Crystal, Symmetry, Case, Method, Frequency ω at which the normalized cumulative κL reaches 50% [cm⁻¹], Frequency ω at which the normalized cumulative κL reaches 90% [cm⁻¹]
ScNiON, P4/mmm, absolute temperature 300 K, r²SCAN, 72, 311